NiCr3 [Cmmm] was studied in r2SCAN, where its reflectivity at 450 nm equals 55 %, its reflectivity at 550 nm equals 54 %, its reflectivity at 633 nm equals 56 % and its reflectivity at 650 nm equals 57 %.